First-principles data

We ran HSE06 with spin-orbit coupling on GaAl₆Sb₇ (R3, No. 146) and found that its minimum direct gap minus fundamental gap from HSE06 with spin-orbit coupling is 0.38 eV and its HSE06 energy gap without minus with spin-orbit interaction is 0.23 eV.
When Cs₃Ba₂SrBi₃ (Amm2, No. 38) is calculated with HSE06 with spin-orbit coupling, the minimum direct gap minus fundamental gap from HSE06 with spin-orbit coupling is 0.00 eV and the HSE06 energy gap without minus with spin-orbit interaction is 0.24 eV.